DFT results

r2SCAN run on RbNa2NbO4 (space group I-42m) finished: rms displacement along one axis at 0 K (Rb) = 0.049 Å, rms displacement along one axis at 0 K (Na) = 0.067 Å, rms displacement along one axis at 0 K (Nb) = 0.038 Å, rms displacement along one axis at 0 K (O) = 0.066 Å
HSE06 with spin–orbit coupling run on PbFCl-type SrClF, electron carriers finished: Seebeck coefficient at 300 K (doping 1e+18 per cm³) = -420 μV/K, Seebeck coefficient at 300 K (doping 1e+19 per cm³) = -228 μV/K, Seebeck coefficient at 300 K (doping 1e+20 per cm³) = -76 μV/K
LDA run on hexagonal GaTe (space group P63/mmc) finished: lowest optical phonon at the zone centre (negative if imaginary) = 19.48 cm⁻¹
r2SCAN run on AgPdY2 (space group P4/mmm, No. 123), (110) biaxial strain, ε = -1% (remark: without LO-TO splitting) finished: top optical phonon = 177 cm-1
r2SCANh run on Ta2Sr5O10 (space group Cmc21, No. 36) finished: energy of formation = -3.2 eV/atom
optB88-vdW run on MoWSe3Te (space group P3m1, No. 156) (remark: doubtful: it includes the strain energy of another functional's geometry) finished: energy of formation = -0.5 eV/atom
r2SCAN run on NiZr2Si (space group P21/m, No. 11) finished: volume = 17 Å³/atom
r2SCAN+rVV10 run on α-Al(111)/L12 CuAu3(111) interface finished: work of separation = 2.91 J/m², shortest distance across = 2.65 Å, contact potential = -1.03 eV
r2SCAN with HSE06 band edges run on Sn3O4 (space group P42/mbc), interstitial H, in the growth that favours it most finished: formation energy with Fermi level in mid gap = 1.35 eV
r2SCAN run on NpCa5N5 (space group C2/m, No. 12) finished: sizes of spin moments (with spin-orbit coupling, Np) = 1.09 μB, net spin moment (with spin-orbit coupling) = 1.00 μB per formula unit
r2SCAN run on ThCu2Sn2 (space group P4/nmm) finished: mean Bader basin volume (Th) = 24.7 Å³, mean Bader basin volume (Cu) = 16.0 Å³, mean Bader basin volume (Sn) = 23.6 Å³
r2SCAN+rVV10 with HSE06 band edges run on B1 KI(100)/α-ZnAl2S4(100) heterostructure finished: valence offset (film less substrate) = 1.11 eV, conduction offset (film less substrate) = 2.41 eV
r2SCAN+rVV10 run on NpIn3Cl7 (space group Cm, No. 8) finished: mean electron mass = 29.00 m_e
r2SCAN run on NiZr3Hf3Sb2 (space group P31m, No. 157), neutral H in an interstitial position, 27-atom simulation cell finished: density of states within about 0.4 eV of the Fermi level = 0.602 states/eV per atom
r2SCAN run on CoLaC2 (space group P41, No. 76) finished: bulk over shear modulus = 2.09, longitudinal sound speed = 6.15 km/s, transverse sound speed = 3.32 km/s, mean sound speed = 3.71 km/s, Debye temperature = 464 K, minimum lattice thermal conductivity = 1.3 W/(m K)
r2SCAN with HSE06 band edges run on InAl7N8 (space group Cm), N on Al's site, site 4b at 0.34 0.25 0.18 (remark: further charges may be stable) finished: zero phonon line (hole capture at charge -1) = 2.61 eV, relaxation energy (hole capture at charge -1) = 0.89 eV, mean phonon energy (hole capture at charge -1) = 68 meV, lower bound on the Huang Rhys factor (hole capture at charge -1) = 13.1, classical barrier to nonradiative capture (hole capture at charge -1) = 0.83 eV, emission peak if radiative (hole capture at charge -1) = 1.72 eV